{"compound": "tetragonal LiAg3", "space_group": "I4/mmm, no. 139", "method": "r2SCAN", "net moment [μB per formula unit]": 0.00}
{"compound": "RbCuTeSe3", "space_group": "P212121", "method": "r2SCAN", "magnetic moment [μB per formula unit]": 0.00}
{"compound": "rhombohedral Ca3WO6", "space_group": "R3, no. 146", "method": "r2SCAN+U", "total magnetic moment per formula unit [μB]": 0.00}
{"compound": "trigonal La6FeGe2S14", "space_group": "P3, no. 143", "method": "r2SCAN", "net moment [μB per formula unit]": 4.00}
{"compound": "triclinic Li3As4O12", "space_group": "P-1, no. 2", "method": "r2SCAN", "remark": "the magnetic order is undecided", "total magnetic moment [μB per formula unit]": 1.00}
{"compound": "Ga2SbS2", "space_group": "P3", "method": "r2SCAN+D4", "total magnetic moment [μB per formula unit]": 0.00}
{"compound": "Fe4CoSe8", "space_group": "C2/m", "method": "r2SCAN", "remark": "another spin order may be lower", "total spin moment per formula unit [μB]": 9.63}
{"compound": "cubic Zr2AgZn", "space_group": "Fm-3m, no. 225", "method": "r2SCAN", "total magnetic moment [μB per formula unit]": 0.00}
{"compound": "rhombohedral InNbRuS5", "space_group": "R3m, no. 160", "method": "r2SCAN+rVV10", "remark": "the magnetic order is undecided", "total magnetic moment [μB/formula unit]": 0.00}
{"compound": "rhombohedral MgCrH6", "space_group": "R-3, no. 148", "method": "OFR2", "remark": "another spin order may be lower", "total spin moment [μB per formula unit]": 2.21}
{"compound": "Fe2PtNi", "space_group": "Cmmm", "method": "r2SCAN+rVV10", "remark": "another spin order may be lower", "total spin moment [μB per formula unit]": 6.93}
{"compound": "trigonal HgCoPuO6", "space_group": "P-31c, no. 163", "method": "r2SCAN+U", "net magnetic moment [μB per formula unit]": 0.00}